Simulation summary

When n-type conduction in AlZnON [#26] is calculated with HSE06 + SOC, the peak thermoelectric power factor per relaxation time at 300 K is 2.3 ×10¹⁰ W/(m K² s), the peak thermoelectric power factor per relaxation time at 600 K is 6.2 ×10¹⁰ W/(m K² s) and the peak thermoelectric power factor per relaxation time at 900 K is 11 ×10¹⁰ W/(m K² s).
We ran BLYP on AlB2-type calcium disilicide (under 10 GPa) and found that its lowest zone-center optical phonon frequency (negative if imaginary) is -41.97 cm⁻¹.
When MgCdTeSe [Cc] is calculated with r2SCAN+rVV10 and r2SCAN (remark: signs depend on the cell's orientation), the piezoelectric coefficient d11 is 0.9 pC/N, the piezoelectric coefficient d12 is -0.6 pC/N, the piezoelectric coefficient d13 is -0.7 pC/N, the piezoelectric coefficient d15 is 8.5 pC/N, the piezoelectric coefficient d24 is -8.8 pC/N and the piezoelectric coefficient d26 is 1.6 pC/N.
We ran r2SCAN + SOC on LaNa2SbS4 [#74] and found that its SOC-corrected r2SCAN band gap is 1.73 eV.
We ran r2SCAN+U on tetragonal scheelite bismuth vanadate [#88] and found that its ΔHf is -2.0 eV atom⁻¹.
We ran r²SCAN on YSc4S6 [Cmcm] and found that its compression modulus is 89 GPa.
When Pd4Al7In [P-43m] is calculated with LDA, the average volume per atom is 17 A^3/atom.
When GaInB2N4 [#38] is calculated with PBEsol, the average volume per atom is 9 A^3/atom.
When Au2TiHf [#12] is calculated with HSE06, the ΔHf is -0.5 eV atom⁻¹.
When niobium monoxide [#221] is calculated with r²SCAN, the intraband plasma frequency is 5.32 eV, the √⟨v_F²⟩ is 6.27 ×10⁵ m/s and the interconnect figure of merit ρλ is 11.3 ×10⁻¹⁶ Ω m².
When AgCrTeO6 [Cc] is calculated with r²SCAN, the principal component of the electric field gradient at the silver site is -10.5 ×10²¹ V/m², the asymmetry parameter of the electric field gradient at Ag is 0.33, the principal component of the electric field gradient at the chromium site is -5.36 ×10²¹ V/m², the asymmetry parameter of the electric field gradient at Cr is 0.31, the Cr NQCC (absolute value) is 19.4 MHz and the position of the highest-frequency peak in the chromium NQR spectrum is 9.87 MHz.
When the Tl vacancy in AlTlGeS3 [#11] (Δμ at the growth limit of lowest defect ΔHf) is calculated with r2SCAN with HSE06 band edges, the formation energy (EF = Eg/2) is -0.64 eV.
When Rh3Ho7 [#186] is calculated with r²SCAN, the elastic constant C11 is 106 GPa, the elastic constant C12 is 57.8 GPa, the elastic constant C13 is 44.1 GPa, the elastic constant C33 is 84.1 GPa and the elastic constant C44 is 19.0 GPa.
When Zn4SSeTe2 [#121] is calculated with HSE06, the harmonic average of the effective mass of holes over crystal directions is 0.280 m₀.
We ran r2SCAN+D3(BJ)-ATM on indium oxide [#148] and found that its static relative permittivity is 11.
We ran r2SCAN, harmonic on WV8Ge [#10] and found that its lowest optical phonon frequency ω_opt(Γ) in r2SCAN (< 0 if imaginary) is 104 cm⁻¹, its highest zone-centre mode frequency from r²SCAN, neglecting LO–TO splitting is 297 cm⁻¹, its lowest cell-doubling phonon frequency (r2SCAN, negative if imaginary) is 62 cm⁻¹, its r2SCAN most negative phonon frequency (0 if no imaginary modes) is 0 cm⁻¹, its r²SCAN maximum phonon frequency ω_max is 309 cm⁻¹ and its average phonon frequency ⟨ω⟩ calculated with r2SCAN is 208 cm⁻¹.
We ran HSE06 on B on Zr's site in amorphous ZrO2 (mean over sites) (remark: this method missed its lab check; a learned potential made the glass; only 1 of 6 sites gave a value) and found that its 0 → -1 charge transition level above the valence band top, atoms fixed in the relaxed structure of charge state 0 is 2.61 eV and its E_CBM − ε_vert(0→-1) is 2.36 eV.
When InCd3 [#221] is calculated with PBEsol, the average volume per atom is 22 A^3/atom.
We ran optB88-vdW on GaAg3Sr [#107] (remark: doubtful: it includes the strain energy of another functional's geometry) and found that its ΔHf is -0.2 eV atom⁻¹.
When Ga4Au3IrCa2 [#115] is calculated with r²SCAN, the volume-normalized absorption cross section of a small nanosphere in water (400–700 nm) is 24 μm²/μm³ and the volume-normalized absorption cross section of a small nanosphere in water (700–1350 nm) is 4.2 μm²/μm³.
When AlInSc2N4 [#156] is calculated with r²SCAN, the average volume per atom is 14 A^3/atom.
When Sc5Ni2Ge [I4/mcm] is calculated with r²SCAN, the CIELAB lightness L* is 76, the color coordinate a* is 5, the CIELAB b* is 4 and the C* is 6.
When the N 1s core level of wurtzite-derived Mg2SbN3 (reference: TiN, in space group 225) is calculated with r²SCAN, the core-electron binding energy (CEBE) measured from the VB top is 395.02 eV, the core-level binding energy shift is -2.15 eV, the initial-state component of the XPS chemical shift is -3.01 eV and the screening correction to the initial-state core-level shift is 0.86 eV.
We ran HSE06 on a Na interstitial in glassy ZrSiO4 (mean across sites) (remark: this method failed its lab check; a learned potential made the glass; the carrier often lies away from the defect) and found that its donor level (+/0) above Ev is 4.76 eV and its donor level (+/0) below Ec is 0.81 eV.
We ran r2SCAN+U on NaMn2O4 [Pnma] and found that its logarithmic derivative of the magnetic moment with respect to volume is 0.13 and its modulus of hydrostatic compression is 110 GPa.
We ran r2SCAN+rVV10 shifted to the HSE06 gap on C3H9Cl2CuNO2 [P21/c] and found that its optical absorption edge at 1 μm⁻¹ (direct transitions only) is 3.67 eV, its theoretical absorption threshold measured from the band-gap energy is 0.26 eV, its optical absorption edge at 10 μm⁻¹ (direct transitions only) is 4.47 eV, its direct optical absorption coefficient α at λ = 589 nm is 0.00 per μm and its photovoltaic efficiency limit of a 0.5 μm film from direct optical transitions is 0.7 %.
We ran r2SCAN+U on double perovskite MoCoBa2O6 (absolute temperature 300 K) and found that its cutoff frequency for 50% of the phonon heat transport in 100 nm grains is 91 cm⁻¹ and its cutoff frequency for 90% of the phonon heat transport in 100 nm grains is 347 cm⁻¹.
We ran r²SCAN on IrCoTa [#194] (remark: With all its spins parallel, the crystal lies 4.4 meV per spin above this order in r2SCAN, which is far less than in the model. So its spins don't follow the model, and none of these values can be relied on) and found that its average spin moment ms per Co site including the moments it induces is 0.82 Bohr magnetons.
When CsC8 [P6/mmm] is calculated with r²SCAN, the elastic constant C11 is 587 GPa, the elastic constant C12 is 83.3 GPa, the elastic constant C13 is 5.1 GPa, the elastic constant C33 is 52.9 GPa and the elastic constant C44 is 3.7 GPa.
We ran HSE06 + SOC on n-type conduction in Li6AsS5I [#9] and found that its thermopower S with 1e+18 carriers/cm³ at 300 K is -353 μV K⁻¹ and its thermopower S with 1e+19 carriers/cm³ at 300 K is -169 μV K⁻¹.
We ran PBEsol+DMFT on NiCa2N2 [#12] and found that its largest persistent d-electron local moment in the paramagnet is 0.039 Bohr magnetons and its largest instantaneous d-shell magnetic moment is 1.042 Bohr magnetons.
We ran r2SCAN+rVV10 on a film of cubic germanium telluride (100) on hexagonal molybdenum ditelluride (0001) and found that its work per unit area to separate the interface into two free surfaces is 0.38 J m⁻², its shortest interfacial contact distance is 3.79 angstrom and its interfacial dipole energy is -0.01 eV.